Simulation summary

- Ag2ZnSiO4 (100) [I-4, No. 82]: r2SCAN surface energy 0.91 J/m2
- TlHgMn2Cl8 [P-1]: r²SCAN+U+rVV10 nearest neighbours (Mn–Cl) 2.33 Å, nearest neighbours (Hg–Cl) 2.57 Å, nearest neighbours (Tl–Cl) 3.24 Å
- LaPtPO [P4/nmm, No. 129]: AM05 density of states within about 0.2 eV of the Fermi level 0.338 states/eV per atom
- Pd3Ag2Sn [Cmmm, No. 65]: r2SCAN electrons per atom (filled shells, Sn 5p) 2.6, band centre from the Fermi level (filled shells, Sn 5p) -4.18 eV
- Ni2Si3 [P63/mmc, No. 194]: PET-OMAD-S (machine-learned potential) bulk modulus 162 GPa
- Sr2Lu2O5 [P4/mmm, No. 123]: r2SCAN formation energy -3.31 eV/atom
- ScAuSi [P-62m]: r2SCAN field gradient Vzz (Sc) -0.46 ×10²¹ V/m², field gradient's asymmetry (Sc) 0.29, quadrupole coupling size (Sc) 2.44 MHz, highest NQR line (Sc) 0.517 MHz
- K2NaRuCl6 [C2/m, No. 12]: HSE06 calculated band gap 1.90 eV
- K5AlO4 [P21/c, No. 14]: r2SCAN shear modulus 17 GPa, Young's modulus 44 GPa
- orthorhombic ZrSi(010)/hexagonal BaAgP(0001) interface: r²SCAN+rVV10 shortest distance across 3.46 Å, interface dipole 2.74 eV
- CdSc4Ir2 [R-3m, No. 166]: rMS-RPBEl calculated band gap 0.00 eV
- CeRu2Si2 [I4/mmm, No. 139]: OFR2 spin moment of Ce 0.00 μB